Calculated properties

Calculations on trigonal In$_3$Al$_3$P$_2$Sb$_4$ (space group P3m1) with r2SCAN meta-GGA yield a mean atomic volume of 29.0 A^3/atom.
With r²SCAN+rVV10 shifted to the HSE06 gap, we obtain for CsTlPaBr6 (space group P-31c) a threshold energy for direct absorption of 1 per micrometer of 4.48 eV, a calculated absorption onset relative to the band gap of 1.29 eV, a threshold energy for direct absorption of 10 per micrometer of 5.65 eV, an α$_{direct}$ at λ = 589 nm of 0.00 per μm and a limiting efficiency of a 0.5-micrometre-thick solar cell based on the direct absorption spectrum of 0.1 %.